First-principles data

r2SCAN+rVV10 gives Ga2S3 (space group I41md) (at 300 K) a lattice thermal conductivity κL of 5.3 W/mK, a κL (isotopically pure) of 5.4 W/mK, a lattice thermal conductivity at a grain size of 100 nm of 2.8 W/mK, a phonon thermal diffusivity Dph of 3.5 mm²/s, a ρc_v of 1.54 MJ/(m³ K) and a heat-capacity-weighted phonon–phonon linewidth in per cent of frequency of 1.3.
r2SCAN-L predicts that ordered Mg0.25Cd0.25Hg0.5Se (space group P3m1, no. 156) has a ΔEf of -0.6 eV per atom.
rVV10 gives NbOCl2Br (space group C2/m, no. 12) a wavenumber of the lowest-lying optical phonon at the Brillouin zone centre (negative if imaginary) of -111.0 1/cm.
PBE0 predicts that ordered W0.75Mo0.25O3 (space group I4mm, no. 107) (+2.4% uniaxial strain along [100]) has a calculated band gap Eg of 2.1 eV.